First-principles data

r2SCAN+U run on alpha-lithium iron(III) phosphate finished: volume of the unit cell (80 atoms) = 888.8 Å³, volume per atom = 11.11 Å³